{"formula": "PbVO3", "sg": "P21/m, no. 11", "case": "↑↓↑↓ spin stacking of (010) planes", "xc": "TM", "largest single-site spin moment (m_max) [μ_B]": 0.927}
{"formula": "fergusonite TbNbO4", "case": "(010)-oriented surface, t_film = 5.5 Å", "xc": "PBEsol", "largest single-site spin moment (m_max) [μ_B]": 5.784}